Simulation summary

## BaPt2 [Fd-3m]
PET-OMAD-S (machine-learned potential) results
volume of the unit cell (Z = 8): 494.8 Å³
volume per atom: 20.62 Å³

## chalcopyrite CuInS2 [I-42d]
DFT-PBE results
volume of the unit cell (Z = 4): 349.6 Å³

## chalcopyrite SnMgAs2
DFT-PBE results
volume of the unit cell (Z = 4): 456.8 Å³

## Ta2MgSe4 [Pnnm, orthorhombic]
DFT-PBEsol results
volume of the unit cell: 280.7 Å³
number of atoms in the cell: 14

## NaCl2 [I4/mmm, tetragonal]
DFT-PBEsol results
volume of the unit cell: 315.3 Å³
number of formula units Z: 4

## Fe4B6O12S [Cm, monoclinic]
r2SCAN+U results
volume of the unit cell: 458.6 Å³
number of atoms in the cell: 46

## GaSnBi [I4mm]
DFT-HSE06 results
volume of the unit cell: 153.5 Å³
number of atoms in the cell: 6

## Al2Ag3Ca [P6/mmm, hexagonal]
DFT-r2SCAN results
volume of the unit cell (6 atoms): 118.1 Å³

## Al5Co4Mn [P4/m, tetragonal]
DFT-r2SCAN results
volume of the unit cell (10 atoms): 118.9 Å³

## Ag5SbS4 [Cmc21, orthorhombic]
DFT-PBE results
volume of the unit cell: 893.2 Å³
number of atoms in the cell: 40

## wurtzite beryllium selenide [P63mc, hexagonal]
DFT-r2SCAN results
volume of the unit cell: 68.88 Å³
number of atoms in the cell: 4

## BiGaZr2 [Amm2, orthorhombic]
PET-MAD-S 1.6 (machine-learned potential) results
volume of the unit cell: 176.9 Å³
number of formula units Z: 2

## HfMoN2 [P-3m1]
PET-OMat-S (machine-learned potential) results
volume of the unit cell: 44.16 Å³
number of atoms in the cell: 4
volume per atom: 11.04 Å³

## Ga4CdSb4Se [Imm2, orthorhombic]
HSE06+D3 results
volume of the unit cell: 552.8 Å³
number of atoms in the cell: 20

## WTeMoO9 [P3m1, trigonal]
DFT-PBEsol results
volume of the unit cell: 163.5 Å³
number of formula units Z: 1
volume per atom: 13.62 Å³

## BaPtO3 [Cmcm]
MACE-MPA-0 (machine-learned potential) results
volume of the unit cell: 285.4 Å³
number of atoms in the cell: 20

## Ag2CaKTe4 [I4mm, tetragonal]
r2SCAN+rVV10 results
volume of the unit cell (16 atoms): 456.2 Å³

## α-cristobalite-like carbon dioxide [P41212, tetragonal]
SCAN results
volume of the unit cell (Z = 4): 89.46 Å³

## SnGe2Si5 [Pmm2, orthorhombic]
DFT (LDA) results
volume of the unit cell: 174.8 Å³
number of atoms in the cell: 8

## Sn4S7Se [P3m1, trigonal]
PET-OMAD-S+D3(BJ) (machine-learned potential) results
volume of the unit cell: 255.9 Å³
number of formula units Z: 1
volume per atom: 21.32 Å³

## Sn2P2S6 (tin thiohypodiphosphate) [R-3, rhombohedral]
rev-vdW-DF2 results
volume of the unit cell (hexagonal axes, 30 atoms): 744.0 Å³
volume per atom: 24.80 Å³

## B6As [R-3m]
WC results
volume of the unit cell (hexagonal axes, Z = 6): 385.0 Å³
volume per atom: 9.166 Å³

## Sr2CuO3 (distrontium cuprate) [Immm, orthorhombic]
r2SCAN+U results
volume of the unit cell: 174.0 Å³
number of formula units Z: 2

## Ta4HfW5 [P4/mmm]
DFT-r2SCAN results
volume of the unit cell (10 atoms): 170.8 Å³